Computed values

r2SCAN+U predicts that AcFe3(BO3)4 in R32 has a Vzz(Fe) of 1.40 ×10²¹ V/m², an electric field gradient asymmetry η at the iron nucleus of 0.65, a Vzz(Ac) of -16.1 ×10²¹ V/m² and an electric field gradient asymmetry η at the actinium nucleus of 0.00.
r2SCAN predicts that YMg2Pt9 in P4/mmm has a Vzz(Y) of -0.28 ×10²¹ V/m², an electric field gradient asymmetry η at the yttrium nucleus of 0.00, a Vzz(Mg) of -0.11 ×10²¹ V/m², an electric field gradient asymmetry η at the magnesium nucleus of 0.00, a magnitude of the Mg quadrupole coupling constant of 0.526 MHz and a highest ν_NQR(Mg) of 0.158 MHz.